r2SCAN run on orthorhombic ScRhO₃ in Cmcm, #63 finished: VB1–VB2 splitting = 0.19 eV
r²SCAN+rVV10 run on Cs2KAlAs2 in Ibam finished: VB1–VB2 splitting = 0.26 eV
r2SCAN run on trigonal La₆MgSn₂S₁₄ in P3, #143 finished: VB1–VB2 splitting = 0.05 eV
r²SCAN+rVV10 run on orthorhombic C₁₃H₁₀Br₂N₂O in P2₁2₁2, #18 finished: VB1–VB2 splitting = 0.00 eV
r²SCAN+rVV10 run on orthorhombic BaLa₂Se₄ in Pnma, #62 finished: VB1–VB2 splitting = 0.00 eV
r²SCAN+rVV10 run on C14H8Cl2N2O in P-1 finished: VB1–VB2 splitting = 0.00 eV
r²SCAN+rVV10 run on C14H12Cl6Si2 in P-1 finished: VB1–VB2 splitting = 0.12 eV
r2SCAN run on chalcopyrite BeGeP₂ finished: VB1–VB2 splitting = 0.00 eV
r2SCAN run on WMn2P12 in C2/c finished: VB1–VB2 splitting = 0.06 eV
r²SCAN+rVV10 run on triclinic C₄H₅N₃O₅ in P1̄, #2 finished: VB1–VB2 splitting = 0.33 eV
r2SCAN run on trigonal Y₆MgSn₂S₁₄ in P3, #143 finished: VB1–VB2 splitting = 0.00 eV
r2SCAN run on RbLu(NH2)4 in C2/c finished: VB1–VB2 splitting = 0.00 eV
r2SCAN run on IrPS in P213 finished: VB1–VB2 splitting = 0.00 eV
r2SCAN run on rhombohedral Rb₃Sc₂F₉ in R3̄c, #167 finished: VB1–VB2 splitting = 0.00 eV
r²SCAN+rVV10 run on monoclinic Cd₃AsIBr₂ in Pm, #6 finished: VB1–VB2 splitting = 0.34 eV
r2SCAN run on Ag2SeS3 in Cc finished: VB1–VB2 splitting = 0.04 eV
r²SCAN+rVV10 run on hexagonal LaAg₃(CN)₆·3H₂O in P6₃/mcm, #193 finished: VB1–VB2 splitting = 0.00 eV
r²SCAN+rVV10 run on monoclinic Cs₃PrAc₂Se₆ in C2/m, #12 finished: VB1–VB2 splitting = 0.00 eV
r²SCAN+rVV10 run on orthorhombic C₄H₁₆Cl₆N₂Sn in Pnnm, #58 finished: VB1–VB2 splitting = 0.00 eV
r2SCAN run on Pb(N3)Cl in P21/m finished: VB1–VB2 splitting = 0.00 eV
r2SCAN run on cubic Zn₃BeS₄ in P4̄3m, #215 finished: VB1–VB2 splitting = 0.00 eV
r2SCAN run on monoclinic BaGaF₅ in C2/c, #15 finished: VB1–VB2 splitting = 0.00 eV
r2SCAN run on monoclinic B₂TeO₆ in P2₁/c, #14 finished: VB1–VB2 splitting = 0.00 eV
r²SCAN+rVV10 run on Ba8As5Br in I-4 finished: VB1–VB2 splitting = 0.00 eV